First-principles data

Li₃IrH₄ (Cmcm, orthorhombic) by DFT (r2SCAN) => magnetic moment 0.00 μB per formula unit
PuRuF₆ (P1̄, triclinic) by DFT (r2SCAN) => magnetic moment 0.00 μB per formula unit
BaAu10Pb (I41/amd) by DFT (r2SCAN) => magnetic moment 0.00 μB per formula unit
NaOsO3 (Pnma) by r2SCAN+rVV10 (remark: in its own antiferromagnetic order) => magnetic moment 0.00 μB per formula unit